When interstitial Br at the Ge/Si0.25Ge0.75(001) interface (1.59×10¹⁴ per cm²) is calculated with HSE06 hybrid DFT (remark: the alloy is an ordered stand-in), the segregation energy (from the interior of Si0.25Ge0.75) is -0.14 eV.
We ran r2SCAN meta-GGA on Mg_Ga substitutional defect at the interface between Pt(001) and GaAs(001) (1.56×10¹⁴ per cm²) (remark: the reference site may not be converged; an idealized interface; this method failed its lab check on Si and Ge) and found that its segregation energy (from the interior of GaAs) is -0.57 eV.